{"formula": "As2OSe2", "sg": "C2/m, no. 12", "xc": "HSE06+D3(BJ)", "formation energy [eV/atom]": -0.38}
{"formula": "Ba3SrCu2Se4", "sg": "P3, no. 143", "xc": "r²SCAN", "formation energy [eV/atom]": -1.84}
{"formula": "Ni2CuAl4", "sg": "R-3m", "xc": "r²SCAN", "formation energy [eV/atom]": -0.25}
{"formula": "Sr3PbGa8S16", "sg": "Fddd", "xc": "r²SCAN", "formation energy [eV/atom]": -1.24}
{"formula": "Na2Sr3CeS6", "sg": "C2/m, no. 12", "xc": "r2SCAN+rVV10", "formation energy [eV/atom]": -2.11}
{"formula": "Ba2Fe2Ti4O13", "sg": "C2/m", "xc": "r2SCAN+U", "formation energy [eV/atom]": -2.98}
{"formula": "Ag3GaTe4", "sg": "I-42m", "xc": "PBEsol", "formation energy [eV/atom]": -0.06}
{"formula": "Sc6Ni2Al", "sg": "Immm, no. 71", "xc": "r²SCAN", "formation energy [eV/atom]": -0.37}
{"formula": "V0.875Ge0.125O2", "sg": "Pmma, no. 51", "case": "random-alloy phase", "xc": "r2SCAN+U", "remark": "The cell didn't keep the structure that is given, since the atoms of one kind of site moved 0.10 Å together, so its values are those of a distorted form", "formation energy [eV/atom]": -2.39}
{"formula": "ScHfZr", "sg": "Cmcm, no. 63", "xc": "r²SCAN", "formation energy [eV/atom]": 0.01}
{"formula": "ScAuZnAl", "sg": "F-43m, no. 216", "xc": "rSCAN", "formation energy [eV/atom]": -0.57}
{"formula": "Y2Cr4Ga3N3", "sg": "C2/c, no. 15", "xc": "r²SCAN", "formation energy [eV/atom]": -0.81}
{"formula": "Ta5As4", "sg": "I4/m, no. 87", "xc": "r²SCAN", "formation energy [eV/atom]": -0.60}
{"formula": "Fr2YCuBr6", "sg": "Fm-3m, no. 225", "xc": "r2SCAN+rVV10", "formation energy [eV/atom]": -1.75}
{"formula": "Ti4Cu5Ag7", "sg": "P-43m, no. 215", "xc": "r²SCAN", "formation energy [eV/atom]": 0.13}
{"formula": "MnAs2Te4", "sg": "C2/m, no. 12", "xc": "r2SCAN+rVV10", "formation energy [eV/atom]": -0.14}
{"formula": "La2AlCrO6", "sg": "C2/m, no. 12", "xc": "r2SCAN+U", "formation energy [eV/atom]": -3.45}
{"formula": "TiFeCoSn", "sg": "F-43m, no. 216", "xc": "r²SCAN", "formation energy [eV/atom]": -0.24}
{"formula": "Ag15Hg2Al15O32", "sg": "R-3m, no. 166", "xc": "HSE06", "formation energy [eV/atom]": -1.87}
{"formula": "spinel zinc gallate", "case": "non-spin-polarized", "xc": "r²SCAN", "formation energy [eV/atom]": -2.01}
{"formula": "delafossite palladium cobaltate", "xc": "revPBE", "formation energy [eV/atom]": -0.71}
{"formula": "r-TiAl2", "xc": "r²SCAN", "formation energy [eV/atom]": -0.48}
{"formula": "Cs2SrF4", "sg": "I4/mmm, no. 139", "xc": "MS1", "formation energy [eV/atom]": -3.21}
{"formula": "Ti6Al2P", "sg": "P-62m, no. 189", "xc": "MS-PBEl", "formation energy [eV/atom]": -0.57}